| compound | space group | theory | result |
|---|---|---|---|
| YAu4Zn2 | I4/mmm | r2SCAN | energy above the convex hull 0.0 meV atom⁻¹; E_coh per atom 3.51 eV atom⁻¹; total DOS at the Fermi energy 0.41 per eV per atom; band value of the electronic specific heat coefficient 6.72 mJ/(mol K²); calculated density 13.23 g/cc; formation enthalpy with spin-orbit coupling -0.565 eV atom⁻¹ |
| hexagonal Ta4C2AsP | #187 | r2SCAN | energy above the convex hull 14 meV atom⁻¹; E_coh per atom 7.41 eV atom⁻¹; total DOS at the Fermi energy 0.30 per eV per atom; band value of the electronic specific heat coefficient 5.60 mJ/(mol K²); calculated density 12.81 g/cc; formation enthalpy with spin-orbit coupling -0.744 eV atom⁻¹ |
| SrMg4Pt2 | P42/mnm | r2SCAN | energy above the convex hull 9 meV atom⁻¹; E_coh per atom 3.54 eV atom⁻¹; total DOS at the Fermi energy 0.40 per eV per atom; band value of the electronic specific heat coefficient 6.65 mJ/(mol K²); calculated density 6.39 g/cc; formation enthalpy with spin-orbit coupling -0.662 eV atom⁻¹ |
| Sr3YSn6 | R-3c | r2SCAN | energy above the convex hull 69 meV atom⁻¹; E_coh per atom 3.53 eV atom⁻¹; total DOS at the Fermi energy 0.52 per eV per atom; band value of the electronic specific heat coefficient 12.2 mJ/(mol K²); calculated density 5.60 g/cc; formation enthalpy with spin-orbit coupling -0.626 eV atom⁻¹ |
| monoclinic Sr3LaMn4O10 | #6 | r2SCAN+U | energy above the convex hull 1 meV atom⁻¹; total DOS at the Fermi energy 0.08 per eV per atom; band value of the electronic specific heat coefficient 3.2 mJ/(mol K²); calculated density 5.60 g/cc |
| tetragonal Ru2GaGe | #123 | r2SCAN | energy above the convex hull 3 meV atom⁻¹; E_coh per atom 5.13 eV atom⁻¹; total DOS at the Fermi energy 0.51 per eV per atom; band value of the electronic specific heat coefficient 4.80 mJ/(mol K²); calculated density 10.58 g/cc |
| orthorhombic Ba2MnInSe5 | #36 | r2SCAN+rVV10 | energy above the convex hull 80 meV atom⁻¹; E_coh per atom 4.11 eV atom⁻¹; total DOS at the Fermi energy 0.29 per eV per atom; band value of the electronic specific heat coefficient 6.21 mJ/(mol K²); calculated density 5.47 g/cc |
| Pd2PtCu5 | I4/mmm | r2SCAN | energy above the convex hull 16 meV atom⁻¹; E_coh per atom 4.29 eV atom⁻¹; total DOS at the Fermi energy 0.25 per eV per atom; band value of the electronic specific heat coefficient 4.64 mJ/(mol K²); calculated density 11.69 g/cc; formation enthalpy with spin-orbit coupling -0.120 eV atom⁻¹ |
| tetragonal ordered IrIn0.2Ga0.8 | #123 | r2SCAN | energy above the convex hull 7 meV atom⁻¹; E_coh per atom 5.33 eV atom⁻¹; total DOS at the Fermi energy 0.28 per eV per atom; band value of the electronic specific heat coefficient 1.32 mJ/(mol K²); calculated density 15.57 g/cc; formation enthalpy with spin-orbit coupling -0.367 eV atom⁻¹ |
| NaBeCrTe3 | Cmcm | r2SCAN+rVV10 | energy above the convex hull 84 meV atom⁻¹; E_coh per atom 3.29 eV atom⁻¹; total DOS at the Fermi energy 0.14 per eV per atom; band value of the electronic specific heat coefficient 2.04 mJ/(mol K²); calculated density 5.17 g/cc; formation enthalpy with spin-orbit coupling -0.567 eV atom⁻¹ |
| tetragonal Sc5Ni4Pd | #123 | r2SCAN | energy above the convex hull 2 meV atom⁻¹; E_coh per atom 4.84 eV atom⁻¹; total DOS at the Fermi energy 0.64 per eV per atom; band value of the electronic specific heat coefficient 15.1 mJ/(mol K²); calculated density 5.86 g/cc |
| Zr3NiS | Pnma | r2SCAN | energy above the convex hull 82 meV atom⁻¹; E_coh per atom 5.79 eV atom⁻¹; total DOS at the Fermi energy 0.74 per eV per atom; band value of the electronic specific heat coefficient 8.80 mJ/(mol K²); calculated density 6.54 g/cc |